Computed values

Within DFT (r2SCAN), Zn2Ge3O8 in P4_332 is found to have a conduction-band Fröhlich electron–phonon coupling constant of 1.23, a polaron binding energy E_pol (electron) of 95 meV, a m*_pol (electron) of 0.37 m_0 and a mean longitudinal optical phonon energy of 76 meV.
Within r2SCAN+rVV10 and r2SCAN, HfGeSe3 in Pnma is found to have a conduction-band Fröhlich electron–phonon coupling constant of 1.49, a polaron binding energy E_pol (electron) of 31 meV, a Fröhlich polaron coupling constant for holes of 1.80, a h⁺ polaron binding energy of 38 meV, a h⁺ polaron eff. mass of 1.9 m_0 and a mean longitudinal optical phonon energy of 21 meV.
Sr3AsP in P2_1/c was studied in r2SCAN+rVV10 and r2SCAN, where its conduction-band Fröhlich electron–phonon coupling constant equals 0.805, its polaron binding energy E_pol (electron) equals 21 meV, its m*_pol (electron) equals 0.27 m_0 and its mean longitudinal optical phonon energy equals 26 meV.
LaInTeO6 in P-31c was studied in DFT (r2SCAN), where its conduction-band Fröhlich electron–phonon coupling constant equals 2.32, its polaron binding energy E_pol (electron) equals 134 meV, its m*_pol (electron) equals 0.79 m_0 and its mean longitudinal optical phonon energy equals 56 meV.